formula, symmetry, system, functional, remark, result
Cs2TiO(P2O7), P212121, -, DFT (r2SCAN), -, number of electrons in occupied 5p states per Cs atom 6.0; Cs 5p-band center vs. VBM (occupied states) -5.69 eV; number of electrons in occupied 3d states per Ti atom 2.1; Ti 3d-band center vs. VBM (occupied states) -2.49 eV; number of electrons in occupied 3p states per P atom 1.1; P 3p-band center vs. VBM (occupied states) -4.92 eV
ZrRhPt, "P6_3/mmc, No. 194", -, hybrid DFT (HSE06), -, lowest optical phonon frequency at Γ (imaginary shown as negative) 60.54 cm-1
melt-quenched amorphous Ta2O5, -, I(O) center, hybrid DFT (HSE06), this method failed its lab check; a learned potential made the glass, "standard deviation of the thermodynamic transition level ε(+1/0) with respect to the VBM, over sites 0.10 eV; standard deviation of the thermodynamic transition level ε(0/-1) with respect to the VBM, over sites 0.10 eV"
Ta2MoGa, "P4/mmm, No. 123", -, DFT (r2SCAN), -, ε_2 at 3 eV excluding the intraband (Drude) term 24; ε_2 at 5 eV excluding the intraband (Drude) term 13
Sc6TeO12, "R-3, No. 148", Te(Sc) center, r2SCAN with HSE06 band edges, further charges may be stable, "ZPL of the conduction-band-to-defect transition (initial charge state +3) 3.13 eV; structural relaxation energy after a defect of charge +3 captures an electron 1.34 eV; mean phonon energy of the q → q − 1 electron-capture transition with q = +3 70 meV; Huang–Rhys factor S (lower bound, electron capture, q = +3) 19.3; E_em (radiative e⁻ capture, initial charge +3) 1.79 eV"
Bi2Nb3S6, "P6_3/mcm, No. 193", V(Bi)^× center, DFT (r2SCAN), -, net moment change per monovacancy (ΔM_vac) 0.00 μB
"GaN/AlxGa1−xN (x = 0.9375), (0001) orientation, at the in-plane lattice constant of GaN", -, -, HSE06+SOC, -, CBO (Al0.9375Ga0.0625N relative to GaN) 1.215 eV; theoretical band gap of GaN 3.223 eV; theoretical band gap of Al0.9375Ga0.0625N 4.930 eV
MgLaCuP2, "P3m1, No. 156", -, DFT-PBEsol, -, lowest optical phonon frequency at Γ (imaginary shown as negative) 104.0 cm-1
quadruple perovskite YCu3Fe4O12, Im-3, -, DFT (r2SCAN), -, AFM ordering temperature (T_N) 606 K; T_ord (mean field) 836 K; Curie–Weiss temperature -867 K; bandwidth of spin-wave excitations 99 meV; speed of the fastest magnons 31 km s⁻¹
Co3Ir3Al5Ge, "Cmm2, No. 35", -, DFT-PBEsol, -, formation enthalpy -0.67 eV per atom
C16H14CdN2O6, C2/c, -, r2SCAN+rVV10, -, C44 23.8 GPa; C55 3.8 GPa; C66 4.7 GPa; C15 -1.7 GPa; C25 2.2 GPa; C35 -0.5 GPa
KTe6, "C2/c, No. 15", -, r2SCAN+rVV10, -, nearest-neighbour spacing d(Te–Te) 2.81 Å; K–Te nearest-neighbor distance 3.62 Å
(001) Sc5MgCo4 surface, "P4/mmm, No. 123", -, DFT (r2SCAN), -, γ_surf 0.95 J m-2
CaMg2Au4Ga, "R-3m, No. 166", -, DFT (r2SCAN), -, Fermi-level DOS including spin-orbit effects 0.33 per eV per atom
Zn3BeTe4, "I-42m, No. 121", "Pm(Zn) center, 2a (0, 0, 0)", hybrid DFT (HSE06), 4f levels left out, donor level (0/+) above E_v 1.91 eV; donor level (0/+) below E_c 0.87 eV; acceptor level (−/0) above E_v 2.31 eV; acceptor level (−/0) below E_c 0.47 eV; double acceptor level (2−/−) above E_v 2.75 eV; double acceptor level (2−/−) below E_c 0.04 eV
Ti6ZnSn, "Pm-3, No. 200", in the Ti6ZnGa lattice, hybrid DFT (HSE06), -, density of states within about 0.2 eV of the Fermi energy 0.718 states/eV per atom